{"compound": "orthorhombic calcium metagermanate perovskite", "system": "substitutional chlorine impurity at the oxygen site (ClO), Wyckoff 4c, x = 0.49, y = 0.25, z = 0.57, in the chemical potential limit that most favors the defect", "method": "r²SCAN with HSE06 band edges", "remark": "further charges may be stable", "formation energy with Fermi level at valence band top (charge 0) [eV]": 4.50}
{"compound": "K3Al2As3", "space_group": "P2_1/m", "system": "substitutional manganese impurity at the aluminum site (MnAl), optimal growth conditions for forming the defect", "method": "r²SCAN+rVV10 with HSE06 band edges", "formation energy with Fermi level at valence band top (charge -2) [eV]": 3.59}
{"compound": "Al7BN8", "space_group": "Cm", "system": "substitutional magnesium impurity at the aluminum site (MgAl), Wyckoff position 4b at (0.34, 0.24, 0.17), most favourable chemical potential limit for the defect", "method": "r²SCAN with HSE06 band edges", "remark": "further charges may be stable", "formation energy with Fermi level at valence band top (charge +3) [eV]": -0.41, "formation energy with Fermi level at valence band top (charge +2) [eV]": -0.41, "formation energy with Fermi level at valence band top (charge +1) [eV]": 0.73, "formation energy with Fermi level at valence band top (charge -1) [eV]": 2.99}
{"compound": "AgCu2SbS4", "space_group": "I-42m", "system": "interstitial hydrogen (H_i), optimal growth conditions for forming the defect", "method": "r²SCAN with HSE06 band edges", "remark": "further charges may be stable", "formation energy with Fermi level at valence band top (charge +1) [eV]": 0.83, "formation energy with Fermi level at valence band top (charge 0) [eV]": 1.41, "formation energy with Fermi level at valence band top (charge -1) [eV]": 1.89}
{"compound": "Zr3TiO8", "space_group": "I-42m", "system": "substitutional fluorine impurity at the oxygen site (FO), most favourable growth environment for this defect, position 8i, (x, y, z) = (0.21, 0.21, 0.16)", "method": "r²SCAN with HSE06 band edges", "remark": "further charges may be stable", "formation energy with Fermi level at valence band top (charge +1) [eV]": -3.53, "formation energy with Fermi level at valence band top (charge 0) [eV]": 0.62}
{"compound": "Hf3ZrO8", "space_group": "P1", "system": "hafnium self-interstitial (Hf_i), optimal growth conditions for forming the defect", "method": "r²SCAN with HSE06 band edges", "remark": "further charges may be stable", "formation energy with Fermi level at valence band top (charge +4) [eV]": -10.18, "formation energy with Fermi level at valence band top (charge +3) [eV]": -6.16}
{"compound": "Zn3BeTe4", "space_group": "I-42m", "system": "antisite beryllium on the zinc sublattice (BeZn), 4d position, fractional coordinates 0, 0.5, 0.25, optimal growth conditions for forming this defect", "method": "r²SCAN+rVV10 with HSE06 band edges", "formation energy with Fermi level at valence band top (charge 0) [eV]": 0.04}
{"compound": "bismuth scandate", "space_group": "R3c", "system": "antisite bismuth on the scandium sublattice (BiSc), optimal growth conditions for forming the defect", "method": "r²SCAN with HSE06 band edges", "remark": "further charges may be stable", "formation energy with Fermi level at valence band top (charge +2) [eV]": -2.38, "formation energy with Fermi level at valence band top (charge +1) [eV]": -0.62, "formation energy with Fermi level at valence band top (charge 0) [eV]": 0.81}
{"compound": "olivine-type Mg2GeS4", "system": "antisite germanium on the sulfur sublattice (GeS), defect on 8d at 0.17, 0.52, 0.25, under the growth conditions where it forms most easily", "method": "r²SCAN with HSE06 band edges", "formation energy with Fermi level at valence band top (charge +4) [eV]": -0.98, "formation energy with Fermi level at valence band top (charge +3) [eV]": -1.03, "formation energy with Fermi level at valence band top (charge +2) [eV]": -0.18, "formation energy with Fermi level at valence band top (charge +1) [eV]": 1.21, "formation energy with Fermi level at valence band top (charge 0) [eV]": 3.11, "formation energy with Fermi level at valence band top (charge -1) [eV]": 5.66}
{"compound": "Bi3SbO7", "space_group": "P-1", "system": "bismuth self-interstitial (Bi_i), optimal growth conditions for forming the defect", "method": "r²SCAN with HSE06 band edges", "formation energy with Fermi level at valence band top (charge +3) [eV]": -3.10, "formation energy with Fermi level at valence band top (charge +1) [eV]": 1.66}
{"compound": "lead tellurite", "space_group": "P4_1", "system": "oxygen vacancy (VO), 4a site, fractional coordinates 0.12, 0.48, 0.6, growth limit where the defect forms most readily", "method": "r²SCAN with HSE06 band edges", "formation energy with Fermi level at valence band top (charge +2) [eV]": -3.32, "formation energy with Fermi level at valence band top (charge +1) [eV]": -0.79, "formation energy with Fermi level at valence band top (charge 0) [eV]": 1.03, "formation energy with Fermi level at valence band top (charge -1) [eV]": 4.45, "formation energy with Fermi level at valence band top (charge -2) [eV]": 6.84}
{"compound": "calcium metasilicate-walstromite", "system": "oxygen vacancy (VO), most favourable growth environment for this defect, position 2i, (x, y, z) = (0.41, 0.38, 0.41)", "method": "r²SCAN with HSE06 band edges", "remark": "further charges may be stable", "formation energy with Fermi level at valence band top (charge +2) [eV]": -5.09, "formation energy with Fermi level at valence band top (charge +1) [eV]": -1.78, "formation energy with Fermi level at valence band top (charge 0) [eV]": 1.31}
{"compound": "Ba2B4Se13", "space_group": "P2_1/c", "system": "substitutional arsenic impurity at the selenium site (AsSe), site 4e, (x, y, z) = (0.04, 0.15, 0.84), μ limit with the lowest defect E_form", "method": "r²SCAN with HSE06 band edges", "formation energy with Fermi level at valence band top (charge +1) [eV]": 1.06, "formation energy with Fermi level at valence band top (charge 0) [eV]": 1.35, "formation energy with Fermi level at valence band top (charge -1) [eV]": 2.08}
{"compound": "bixbyite In2O3", "space_group": "Ia-3", "system": "V on In's site, site 24d at 0.28 0 0.25, in the growth that favours it most", "method": "r²SCAN with HSE06 band edges", "remark": "further charges may be stable", "formation energy with Fermi level at valence band top (charge +2) [eV]": -4.15}
{"compound": "cadmium sulfide", "space_group": "P6_3mc", "system": "cadmium vacancy (VCd), Wyckoff position 2b at (1/3, 2/3, 0.83), growth conditions that minimize the defect formation energy", "method": "r²SCAN+rVV10 with HSE06 band edges", "remark": "further charges may be stable", "formation energy with Fermi level at valence band top (charge +2) [eV]": 1.34, "formation energy with Fermi level at valence band top (charge +1) [eV]": 2.25, "formation energy with Fermi level at valence band top (charge 0) [eV]": 2.69, "formation energy with Fermi level at valence band top (charge -1) [eV]": 3.27, "formation energy with Fermi level at valence band top (charge -2) [eV]": 4.48}
{"compound": "Mg4TeSe3", "space_group": "R3m", "system": "selenium vacancy (VSe), 3a site, fractional coordinates 0, 0, 0.55, growth limit where the defect forms most readily", "method": "r²SCAN+rVV10 with HSE06 band edges", "remark": "further charges may be stable", "formation energy with Fermi level at valence band top (charge +2) [eV]": -0.42, "formation energy with Fermi level at valence band top (charge +1) [eV]": 0.74, "formation energy with Fermi level at valence band top (charge 0) [eV]": 1.71, "formation energy with Fermi level at valence band top (charge -1) [eV]": 4.25, "formation energy with Fermi level at valence band top (charge -2) [eV]": 7.42}
{"compound": "Ba2Mg(BO3)2", "space_group": "R-3m", "system": "Dy on Ba's site, in the growth that favours it most", "method": "r²SCAN with HSE06 band edges", "formation energy with Fermi level at valence band top (charge +1) [eV]": -2.17, "formation energy with Fermi level at valence band top (charge 0) [eV]": 2.42, "formation energy with Fermi level at valence band top (charge -1) [eV]": 7.79, "formation energy with Fermi level at valence band top (charge -2) [eV]": 14.11, "formation energy with Fermi level at valence band top (charge -3) [eV]": 20.91}
{"compound": "lutetium tantalate", "space_group": "I4_1/a", "system": "substitutional titanium impurity at the tantalum site (TiTa), optimal growth conditions for forming the defect", "method": "r²SCAN with HSE06 band edges", "remark": "further charges may be stable", "formation energy with Fermi level at valence band top (charge +1) [eV]": 0.66, "formation energy with Fermi level at valence band top (charge -1) [eV]": 2.63, "formation energy with Fermi level at valence band top (charge -2) [eV]": 7.70}
{"compound": "2H-tungsten disulfide", "system": "interstitial oxygen (O_i), optimal growth conditions for forming the defect", "method": "r²SCAN+rVV10 with HSE06 band edges", "remark": "further charges may be stable", "formation energy with Fermi level at valence band top (charge 0) [eV]": 2.05}
{"compound": "scandium(III) selenide", "space_group": "Fddd", "system": "substitutional zirconium impurity at the scandium site (ZrSc), 16g site at (0.12, 0.12, 0.04), under growth conditions most favorable to the defect", "method": "r²SCAN with HSE06 band edges", "remark": "further charges may be stable", "formation energy with Fermi level at valence band top (charge +1) [eV]": -1.09, "formation energy with Fermi level at valence band top (charge 0) [eV]": 0.35}
{"compound": "wurtzite AlAs", "space_group": "P63mc", "system": "Eu on Al's site, in the growth that favours it most", "method": "r²SCAN with HSE06 band edges", "formation energy with Fermi level at valence band top (charge +2) [eV]": 2.83, "formation energy with Fermi level at valence band top (charge +1) [eV]": 2.31, "formation energy with Fermi level at valence band top (charge 0) [eV]": 2.21, "formation energy with Fermi level at valence band top (charge -1) [eV]": 3.17, "formation energy with Fermi level at valence band top (charge -2) [eV]": 6.15}
{"compound": "La2NBr2F", "space_group": "Ibam", "system": "interstitial Br, in the growth that favours it most", "method": "r²SCAN with HSE06 band edges", "formation energy with Fermi level at valence band top (charge +1) [eV]": 3.51, "formation energy with Fermi level at valence band top (charge -1) [eV]": 5.96}
{"compound": "BaPd(PO4)2", "space_group": "C2/m", "system": "substitutional fluorine impurity at the oxygen site (FO), Wyckoff 4i, x = 0.32, y = 0, z = 0.88, at equilibrium with the decomposition phases", "method": "r²SCAN with HSE06 band edges", "remark": "further charges may be stable", "formation energy with Fermi level at valence band top (charge +1) [eV]": -0.89, "formation energy with Fermi level at valence band top (charge 0) [eV]": 0.66}
{"compound": "Na6MgS4", "space_group": "P63mc", "system": "Ca on Na's site, site 6c at 0.47 0.53 0.33, in the growth that favours it most", "method": "r²SCAN with HSE06 band edges", "formation energy with Fermi level at valence band top (charge +1) [eV]": -2.22, "formation energy with Fermi level at valence band top (charge 0) [eV]": 1.27}
{"compound": "LiNbO3-type magnesium metastannate", "system": "antisite magnesium on the tin sublattice (MgSn), optimal growth conditions for forming the defect", "method": "r²SCAN with HSE06 band edges", "remark": "further charges may be stable", "formation energy with Fermi level at valence band top (charge +2) [eV]": 2.52, "formation energy with Fermi level at valence band top (charge 0) [eV]": 4.00, "formation energy with Fermi level at valence band top (charge -1) [eV]": 5.03, "formation energy with Fermi level at valence band top (charge -2) [eV]": 7.15}
{"compound": "RbAlSiO4", "space_group": "Pna21", "system": "Ti on Al's site, in the growth that favours it most", "method": "r²SCAN with HSE06 band edges", "formation energy with Fermi level at valence band top (charge +1) [eV]": -3.54, "formation energy with Fermi level at valence band top (charge 0) [eV]": 0.97, "formation energy with Fermi level at valence band top (charge -1) [eV]": 7.69}
{"compound": "MgZnO2", "space_group": "P3m1", "system": "interstitial H, in the growth that favours it most", "method": "r²SCAN with HSE06 band edges", "remark": "further charges may be stable", "formation energy with Fermi level at valence band top (charge +1) [eV]": -0.94, "formation energy with Fermi level at valence band top (charge -1) [eV]": 5.93}
{"compound": "Ba4RhSbO8", "space_group": "Cmmm", "system": "interstitial Rh, in the growth that favours it most", "method": "r²SCAN with HSE06 band edges", "remark": "further charges may be stable", "formation energy with Fermi level at valence band top (charge +2) [eV]": 2.77, "formation energy with Fermi level at valence band top (charge +1) [eV]": 3.51}
{"compound": "Cd2SnGeP4", "space_group": "I-4", "system": "substitutional indium impurity at the cadmium site (InCd), 2a site, fractional coordinates 0, 0, 0, growth limit where the defect forms most readily", "method": "r²SCAN with HSE06 band edges", "remark": "further charges may be stable", "formation energy with Fermi level at valence band top (charge +1) [eV]": -0.71, "formation energy with Fermi level at valence band top (charge 0) [eV]": 0.68}
{"compound": "Mg3ZnO4", "space_group": "P4/mmm", "system": "zinc self-interstitial (Zn_i), optimal growth conditions for forming the defect", "method": "r²SCAN with HSE06 band edges", "remark": "further charges may be stable", "formation energy with Fermi level at valence band top (charge +1) [eV]": 4.61, "formation energy with Fermi level at valence band top (charge 0) [eV]": 8.60}
{"compound": "Zn2SnSiP4", "space_group": "I-4", "system": "zinc vacancy (VZn), Wyckoff 2c, x = 0, y = 0.5, z = 0.25, in the chemical potential limit that most favors the defect", "method": "r²SCAN with HSE06 band edges", "remark": "further charges may be stable", "formation energy with Fermi level at valence band top (charge +2) [eV]": 1.65, "formation energy with Fermi level at valence band top (charge +1) [eV]": 2.18, "formation energy with Fermi level at valence band top (charge 0) [eV]": 2.84, "formation energy with Fermi level at valence band top (charge -1) [eV]": 3.21, "formation energy with Fermi level at valence band top (charge -2) [eV]": 3.69}
{"compound": "magnesium scandium selenide spinel", "system": "substitutional dysprosium impurity at the scandium site (DySc), optimal growth conditions for forming the defect", "method": "r²SCAN with HSE06 band edges", "formation energy with Fermi level at valence band top (charge 0) [eV]": 0.14}